| Formula | Space group | Theory | Result |
|---|---|---|---|
| WSTe | R3m | r²SCAN+D3(BJ) | volume of the unit cell (hexagonal axes) 192.4 Å³; number of atoms in the cell 9 |
| ZnCdPt2 | P4/mmm, tetragonal | r²SCAN | volume of the unit cell 62.64 Å³; number of formula units Z 1 |
| Rh3Sb | I4/mmm, tetragonal | PET-OMat-S (machine-learned potential) | volume of the unit cell (Z = 2) 123.7 Å³ |
| PdTiGe | P-62m, hexagonal | SevenNet-0 (machine-learned potential) | volume of the unit cell 143.6 Å³; number of atoms in the cell 9 |
| Hg2Pt | P4/mmm, tetragonal | r²SCAN | volume of the unit cell 67.02 Å³; number of atoms in the cell 3 |
| PtHfS2Se2 | C2/m, monoclinic | optB88-vdW | volume of the unit cell (Z = 2) 266.1 Å³ |
| Ag3PS2Te2 | C2, monoclinic | r²SCAN | volume of the unit cell 398.7 Å³; number of formula units Z 2 |
| Cu10Hg2Sb4S13 | I-42m | SevenNet-l3i5+D3(BJ) (machine-learned potential) | volume of the unit cell 1116 Å³; number of formula units Z 2 |
| Sr3SiH2 | Cmcm | r²SCAN+rVV10 | volume of the unit cell (24 atoms) 598.9 Å³; volume per atom 24.95 Å³ |
| BaLa3Te4 | Cmmm | PET-MAD-S 1.6 (machine-learned potential) | volume of the unit cell 572.0 Å³; number of formula units Z 2 |
| InAg2Cu2 | Cm, monoclinic | GGA-PBEsol | volume of the unit cell (10 atoms) 153.8 Å³; volume per atom 15.38 Å³ |
| cubic BaF2 | Fm-3m, cubic | GGA-PBEsol | volume of the unit cell (Z = 4) 230.4 Å³; volume per atom 19.20 Å³ |
| Sn3Cu2Au | P-3m1, trigonal | PET-MAD-S 1.6 (machine-learned potential) | volume of the unit cell 240.5 Å³; number of atoms in the cell 12 |
| InZnCa | Pnma, orthorhombic | r²SCAN | volume of the unit cell (Z = 4) 283.7 Å³ |
| SnCdRu4Ta2 | I4_1/amd, tetragonal | r²SCAN+rVV10 | volume of the unit cell 500.2 Å³; number of formula units Z 4 |
| Nb2TaC3 | P-3m1, trigonal | GGA-PBEsol | volume of the unit cell (Z = 1) 65.95 Å³ |
| WSeTe | C2/m, monoclinic | vdW-DF-cx | volume of the unit cell (12 atoms) 281.7 Å³ |
| HfMg4SiO8 | F-43m, cubic | r²SCAN | volume of the unit cell (56 atoms) 586.5 Å³ |
| Au9Li2Cu | Cmmm | GGA-PBEsol | volume of the unit cell 376.0 Å³; number of atoms in the cell 24 |
| La2IrSn4 | Amm2 | GGA-PBE | volume of the unit cell (Z = 2) 381.7 Å³ |
| Mo5Ta2 | R-3m, rhombohedral | r²SCAN | volume of the unit cell (hexagonal axes, 21 atoms) 341.7 Å³; volume per atom 16.27 Å³ |
| ZrSnO3 | Pnma | r²SCAN+rVV10 | volume of the unit cell (Z = 4) 285.8 Å³ |
| fcc Ni | - | GGA-PBEsol | volume of the unit cell 41.49 Å³; number of atoms in the cell 4; volume per atom 10.37 Å³ |
| C14H13BrN2O2S | P-1, triclinic | r²SCAN+rVV10 | volume of the unit cell 680.5 Å³; number of formula units Z 2 |
| CsNO | Amm2, orthorhombic | r²SCAN+D4 | volume of the unit cell 124.1 Å³; number of atoms in the cell 6 |
| Ge11C5 | P3m1, trigonal | PET-MAD-S 1.6 (machine-learned potential) | volume of the unit cell (16 atoms) 275.2 Å³ |
| URb2F6 | P-62m, hexagonal | BEEF-vdW | volume of the unit cell 162.7 Å³; number of formula units Z 1; volume per atom 18.07 Å³ |
| α-PbO2-type ZnF2 | - | revPBE+D3 | volume of the unit cell (12 atoms) 139.2 Å³ |
| Nb5Bi | Cmmm | PET-OMat-S (machine-learned potential) | volume of the unit cell 231.5 Å³; number of formula units Z 2 |
| SnGe2SiO8 | Cmmm, orthorhombic | GGA-PBEsol | volume of the unit cell 232.1 Å³; number of formula units Z 2; volume per atom 9.672 Å³ |
| MgPb3Se4 | R-3m, rhombohedral | GGA-PBE | volume of the unit cell (hexagonal axes) 665.3 Å³; number of atoms in the cell 24 |
| Ca2HfO4 | Pbam | MACE-MPA-0 (machine-learned potential) | volume of the unit cell (Z = 2) 188.2 Å³ |